Crystal	Space group	Theory	Result	experiment
zirconium (Zr)	#194	DFT (r2SCAN)	energy above hull (E$_{hull}$) 66 meV atom⁻¹; cohesive energy 5.62 eV per atom; density of states at the Fermi level 1.35 per eV per atom; unenhanced Sommerfeld coefficient γ 3.18 mJ/(mol K²); density ρ 6.46 g cm⁻³	Zr (hcp, P63/mmc): density 6.49 g/cm³ (298 K); Zr (hex, P63/mmc): Sommerfeld coefficient 2.8 mJ/(mol K²); Zr (α, P63/mmc): cohesive energy 141.6 kcal/mol (standard sublimation enthalpy)
Zr$_2$Mn$_3$Fe	#40	DFT (r2SCAN)	energy above hull (E$_{hull}$) 70 meV atom⁻¹; cohesive energy 4.40 eV per atom; density of states at the Fermi level 0.88 per eV per atom; unenhanced Sommerfeld coefficient γ 12.42 mJ/(mol K²); density ρ 6.96 g cm⁻³	-
Hf$_4$CoGe	#97	DFT (r2SCAN)	energy above hull (E$_{hull}$) 82 meV atom⁻¹; cohesive energy 6.09 eV per atom; density of states at the Fermi level 0.69 per eV per atom; unenhanced Sommerfeld coefficient γ 9.72 mJ/(mol K²); density ρ 12.55 g cm⁻³; SOC-corrected formation energy -0.419 eV per atom	-
CaLa3In12	P4/mmm	DFT (r2SCAN)	energy above hull (E$_{hull}$) 21 meV atom⁻¹; cohesive energy 3.21 eV per atom; density of states at the Fermi level 0.58 per eV per atom; unenhanced Sommerfeld coefficient γ 21.8 mJ/(mol K²); density ρ 7.11 g cm⁻³	-